- LaCoAs (space group I41md), on the lattice of LaPtAs: PBEsol+DMFT linear specific heat coefficient γ 18.156 mJ/(mol K²)
- RbNiH (space group Cmcm): PBEsol+DMFT linear specific heat coefficient γ 8.178 mJ/(mol K²)
- NiAu4 (space group Immm), on the lattice of PdAu4: PBEsol+DMFT linear specific heat coefficient γ 12.860 mJ/(mol K²)
- NiAg2CuO4 (space group P2/m), +0.5% biaxial strain in the (001) plane: PBEsol+DMFT linear specific heat coefficient γ 16.088 mJ/(mol K²)
- MgTiAu2Si2 (space group P-6m2): PBEsol+DMFT linear specific heat coefficient γ 11.460 mJ/(mol K²)
- FeCoS₂ (space group #115), cell parameters taken from MnCoS₂: PBEsol+DMFT linear specific heat coefficient γ 6.864 mJ/(mol K²)
- TiAl2 (space group I41/amd), +1.5% biaxial strain in the (001) plane: PBEsol+DMFT linear specific heat coefficient γ 2.718 mJ/(mol K²)
- Nb₃Mo₂Pd (space group #123): PBEsol+DMFT linear specific heat coefficient γ 18.036 mJ/(mol K²)
- Zr₂Ta₃Cr (space group #166): PBEsol+DMFT linear specific heat coefficient γ 26.910 mJ/(mol K²)
- Ta₂Mo₃ (space group #139): PBEsol+DMFT linear specific heat coefficient γ 7.245 mJ/(mol K²)
- HfZrNb₂Ga₂ (space group #129): PBEsol+DMFT linear specific heat coefficient γ 12.804 mJ/(mol K²)
- TiCoAl (space group #189): PBEsol+DMFT linear specific heat coefficient γ 7.743 mJ/(mol K²)
- Ru₂IrSi₃(110) surface (space group #123), thickness t = 4.2 Å: PBEsol+DMFT linear specific heat coefficient γ 9.300 mJ/(mol K²)
- LaRu₂GeSi (space group #107): PBEsol+DMFT linear specific heat coefficient γ 5.405 mJ/(mol K²)
- Co₅Al₃ (space group #65): PBEsol+DMFT linear specific heat coefficient γ 149.20 mJ/(mol K²)
- Y2CoPdC (space group C2/m): PBEsol+DMFT linear specific heat coefficient γ 7.500 mJ/(mol K²)
- CaMgNiGa2 (space group P4/mmm): PBEsol+DMFT linear specific heat coefficient γ 6.000 mJ/(mol K²)
- YCoNi₃Sn (space group #10): PBEsol+DMFT linear specific heat coefficient γ 15.378 mJ/(mol K²)
- BaRuO₃ (space group #74): PBEsol+DMFT linear specific heat coefficient γ 33.115 mJ/(mol K²)
- TaV₅ (space group #10): PBEsol+DMFT linear specific heat coefficient γ 30.816 mJ/(mol K²)
- V₆Zn₂N (space group #123), cell parameters taken from Ni₆Zn₂N: PBEsol+DMFT linear specific heat coefficient γ 21.753 mJ/(mol K²)
- ErZrCo₂ (space group #123): PBEsol+DMFT linear specific heat coefficient γ 14.292 mJ/(mol K²)
- IrCo₃Ag (space group #160): PBEsol+DMFT linear specific heat coefficient γ 76.40 mJ/(mol K²)
- Ti₂SiGe₃ (space group #38): PBEsol+DMFT linear specific heat coefficient γ 13.200 mJ/(mol K²)
- W₂Nb (space group #65): PBEsol+DMFT linear specific heat coefficient γ 3.195 mJ/(mol K²)
- CuBr2 (space group Pa-3): PBEsol+DMFT linear specific heat coefficient γ 9.858 mJ/(mol K²)
- Zr₃Fe₂Rh(110) surface (space group #123), thickness t = 9.0 Å: PBEsol+DMFT linear specific heat coefficient γ 22.416 mJ/(mol K²)
- Rh₂CoSe₆(100) surface (space group #12), thickness t = 9.1 Å: PBEsol+DMFT linear specific heat coefficient γ 29.727 mJ/(mol K²)
- Y₃Fe₂Cd (space group #123), cell parameters taken from Y₃Fe₂Zn: PBEsol+DMFT linear specific heat coefficient γ 45.558 mJ/(mol K²)
- PdPtSn₄ (space group #123): PBEsol+DMFT linear specific heat coefficient γ 5.028 mJ/(mol K²)
- Rh₂GaSi₂ (space group #12): PBEsol+DMFT linear specific heat coefficient γ 2.445 mJ/(mol K²)
- NbAuLi (space group #67): PBEsol+DMFT linear specific heat coefficient γ 3.999 mJ/(mol K²)